DFT results

We ran PBEsol on AuBa<sub>2</sub>Ca in Pmmn, No. 59 and found that its volume of the conventional unit cell is 333.5 Å³ and its number of formula units Z is 2.